Calculated properties

Task: estimate the r²SCAN result for Pt6NiFe (I4/mmm).
Answer: volume of the unit cell 231.1 Å³ and number of formula units Z 2

Task: estimate the GGA-PBEsol result for TaSi4C5 (P3m1).
Answer: volume of the unit cell 110.7 Å³ and number of formula units Z 1

Q: What does HSE give for Mg3S2Se (Cm)?
A: The volume of the unit cell is 571.1 Å³ and the number of atoms in the cell is 24.

Task: estimate the rVV10 result for Sn4TiS9Se (Cm).
Answer: volume of the unit cell 700.3 Å³ and number of atoms in the cell 30

Task: estimate the GGA-PBEsol result for PtFe2 (P-3m1).
Answer: volume of the unit cell 77.45 Å³ and number of atoms in the cell 6

Task: estimate the SevenNet-0 (machine-learned potential) result for MoTiN (I41md).
Answer: volume of the unit cell 149.7 Å³, number of formula units Z 4 and volume per atom 12.47 Å³

Q: What does PET-OMat-S (machine-learned potential) give for Fe2Co3 (R-3m)?
A: The volume of the unit cell (hexagonal axes, 15 atoms) is 170.1 Å³.

Q: What does GFN1-xTB (tight binding) give for In4AsP2Sb (P-42m)?
A: The volume of the unit cell is 229.2 Å³, the number of formula units Z is 1 and the volume per atom is 28.65 Å³.